DFT results

With PBE force theorem, we obtain for CrSbS3 (Pnma) (transition: Curie) a Curie–Weiss temperature from the magnetic force theorem of 111 K, a width of the magnon spectrum from force-theorem calculations of 34 meV and a Dsw (magnetic force theorem) of 28 meV Å².
With PBE force theorem, we obtain for CsVF3 (P63/mmc) (transition: Néel) a Curie–Weiss temperature from the magnetic force theorem of -504 K, a width of the magnon spectrum from force-theorem calculations of 132 meV and a spin-wave velocity (magnetic force theorem) of 55.3 km s⁻¹.